DFT-r2SCAN gives CeZnPO in R-3m (at 600 K) a median free path (heat carriers) of 30 nm, a median speed (heat carriers) of 2.7 km/s and a median lifetime (heat carriers) of 11 ps. DFT-r2SCAN gives LiInSi2O6 clinopyroxene (at a temperature of 600 K) a median free path (heat carriers) of 16 nm, a median speed (heat carriers) of 3.6 km/s and a median lifetime (heat carriers) of 4.3 ps.